Within r2SCAN+rVV10, Ta4GeTe in P4/nmm is found to have an energy of formation of -0.06 eV/atom. Ta2Co2Al in P4/mbm, tetragonal was studied in OFR2 (remark: doubtful: it includes the strain energy of another functional's geometry), where its energy of formation equals -0.30 eV/atom. Sr2NiN2 in I4/mmm, tetragonal was studied in DFT-r2SCAN, where its energy of formation equals -0.73 eV/atom. Y4MgAuZn2 in R-3m, rhombohedral was studied in DFT-r2SCAN, where its energy of formation equals -0.46 eV/atom. Within DFT-PBEsol, AgGeSb in F-43m is found to have an energy of formation of 0.15 eV/atom. Ba4ClF7 in Pm, monoclinic was studied in BLYP+D3, where its energy of formation equals -4.05 eV/atom. Cd3Hg2STe4 in P1, triclinic was studied in r2SCAN+SOC (remark: doubtful: it includes the strain energy of another functional's geometry), where its energy of formation equals -0.45 eV/atom. EuHg in Pm-3m (started as Pnma) was studied in DFT-r2SCAN, where its energy of formation equals -0.64 eV/atom. Within DFT-PBEsol, TaWCr in Imma, orthorhombic is found to have an energy of formation of -0.01 eV/atom. Within r2SCAN+rVV10, stannite-type Cu2HgSiTe4 is found to have an energy of formation of -0.13 eV/atom. Within DFT-r2SCAN, Co2In2Si3 in R-3m, rhombohedral is found to have an energy of formation of -0.27 eV/atom. Sr4GeTeI2 in P2/m, monoclinic was studied in r2SCAN+D3(BJ) (remark: doubtful: it includes the strain energy of another functional's geometry), where its energy of formation equals -1.62 eV/atom.